{"formula": "monoclinic NiLi4TeO6", "sg": "C2/m", "xc": "r2SCAN meta-GGA", "magnetic moment [μB per formula unit]": 0.00}
{"formula": "Zr5Ta2B13", "sg": "P-6m2", "xc": "DFT (PBE)", "total spin moment per formula unit [μB]": 0.00}
{"formula": "cubic PbMgCa", "sg": "F-43m", "xc": "r2SCAN meta-GGA", "magnetic moment per formula unit [μB]": 0.00}
{"formula": "CaCo3SiGe3O12", "sg": "R-3", "xc": "r2SCAN meta-GGA", "remark": "another spin order may be lower", "magnetic moment [μB per formula unit]": 9.0}
{"formula": "tetragonal CuSmSb2", "sg": "P4/nmm", "xc": "HISS", "remark": "other calculations of this phase find no net moment", "net magnetic moment [μB per formula unit]": 5.84}
{"formula": "orthorhombic AlMgAsTe", "sg": "Pca2_1", "xc": "HSE06 hybrid DFT", "net magnetic moment [μB per formula unit]": 0.00}
{"formula": "monoclinic V2RhS4", "sg": "C2/m", "xc": "r²SCAN+rVV10", "magnetic moment [μB/formula unit]": 0.00}
{"formula": "Co2NiCu", "sg": "P4mm", "xc": "HISS", "net magnetic moment [μB per formula unit]": 4.31}
{"formula": "rhombohedral ZnCd3Pt", "sg": "R-3m", "xc": "r2SCAN meta-GGA", "magnetic moment [μB/formula unit]": 0.00}
{"formula": "monoclinic TlLaC2O6", "sg": "C2/c", "xc": "r²SCAN+rVV10", "magnetic moment [μB per formula unit]": 0.00}
{"formula": "cubic perovskite CdTlCl3", "xc": "r2SCAN meta-GGA", "total magnetic moment [μB per formula unit]": 0.00}
{"formula": "La2Co3NiSi4", "sg": "P-4m2", "xc": "r2SCAN meta-GGA", "net magnetic moment [μB per formula unit]": 0.00}
{"formula": "Sr3TiRuO7", "sg": "I4mm", "xc": "r2SCAN meta-GGA", "magnetic moment [μB/formula unit]": 2.00}
{"formula": "trigonal CoMn2O6", "sg": "P-31m", "xc": "r²SCAN-L", "net magnetic moment [μB per formula unit]": 6.98}
{"formula": "L12 Pd3Fe", "xc": "r2SCAN meta-GGA", "magnetic moment per formula unit [μB]": 4.41}
{"formula": "orthorhombic PuNaRb2Br5", "sg": "Cmc2_1", "xc": "r²SCAN+U", "total magnetic moment per formula unit [μB]": 6.00}
{"formula": "Li7Mg6", "sg": "R-3m", "xc": "r2SCAN meta-GGA", "total magnetic moment [μB/formula unit]": 0.00}
{"formula": "HgAl2F6", "sg": "Fd-3m", "xc": "r2SCAN meta-GGA", "net magnetic moment [μB/formula unit]": 0.00}
{"formula": "K2NiF4-type RuBa2O4", "xc": "r2SCAN meta-GGA", "remark": "the magnetic order is undecided", "magnetic moment [μB/formula unit]": 2.04}
{"formula": "Cs2MnCrO4", "sg": "Cmc21", "xc": "r²SCAN+rVV10", "remark": "the magnetic order is undecided", "total spin moment [μB/formula unit]": 0.00}
{"formula": "monoclinic ScLiS2", "sg": "Pm", "xc": "r2SCAN meta-GGA", "total magnetic moment per formula unit [μB]": 0.00}
{"formula": "orthorhombic Ni5Mg", "sg": "Cmmm", "xc": "rVV10", "net magnetic moment [μB/formula unit]": 2.00}
{"formula": "PtAg2", "sg": "Cmcm", "xc": "r²SCAN+rVV10", "net moment [μB/formula unit]": 0.00}
{"formula": "monoclinic CuCo5", "sg": "P2/m", "xc": "TPSS", "remark": "another spin order may be lower", "magnetic moment [μB per formula unit]": 8.20}
{"formula": "Pd7Zn8", "sg": "Immm", "xc": "r2SCAN meta-GGA", "magnetic moment [μB/formula unit]": 0.00}
{"formula": "monoclinic Hg23Mg7CuBS32", "sg": "Cm", "xc": "HSEsol", "net moment [μB/formula unit]": 0.00}
{"formula": "Cs8Na2Pb2(N3)S6", "sg": "P-1", "xc": "r2SCAN meta-GGA", "total magnetic moment per formula unit [μB]": 0.00}
{"formula": "tetragonal V2ScN", "sg": "P4/nmm", "xc": "r2SCAN meta-GGA", "magnetic moment [μB per formula unit]": 0.00}
{"formula": "orthorhombic Sn2Bi2Se2S3", "sg": "Pnma", "xc": "r²SCAN+rVV10", "magnetic moment per formula unit [μB]": 0.00}
{"formula": "CaUF6", "sg": "Amm2", "xc": "r²SCAN+U", "remark": "the magnetic order is undecided", "total spin moment [μB per formula unit]": 2.0}
{"formula": "triclinic Sn3ZnO7", "sg": "P-1", "xc": "HSE06 hybrid DFT", "total magnetic moment per formula unit [μB]": 0.00}
{"formula": "trigonal Bi2Cs3Br9", "xc": "DFT (PBE)", "net magnetic moment [μB per formula unit]": 0.00}